First-principles data

derived from first-order quasi-harmonic phonons in HSE06 (with r2SCAN's k-mesh correction) predicts that Y$_{2}$Sc$_{4}$Si$_{6}$O$_{21}$ (space group C2) has an adiabatic-to-isothermal elastic relaxation strength at 300 K with the HSE06 hybrid functional of 1.69 parts per thousand.